Calculated properties

Pt<sub>2</sub>ScLaGe<sub>2</sub> in P-3m1, gap: HSE06 by an index that was given by hand (remark: with an index that was given by hand) => mask-induced best-focus difference between two pitches 13.8 nm, thickness needed to block 193 nm light to OD 3 57 nm, photomask dense-line image contrast 92.7 %, film refractive index at 193 nm 0.98, extinction coefficient k of the film at 193 nm 2.00